First-principles data

r²SCAN run on AuCaGaZn2 (space group I4mm, tetragonal) finished: conventional cell volume (Z = 2) = 194.1 Å³
HSEsol run on defect chalcopyrite ZnGa2S4 (space group I-4) finished: conventional cell volume (14 atoms) = 286.2 Å³, volume per atom = 20.44 Å³
GGA-PBEsol run on NbNi5 (space group Cmmm, orthorhombic) finished: conventional cell volume (12 atoms) = 136.8 Å³
r²SCAN run on RuNi3Si8 (space group Pm-3m) finished: conventional cell volume (12 atoms) = 161.2 Å³, volume per atom = 13.44 Å³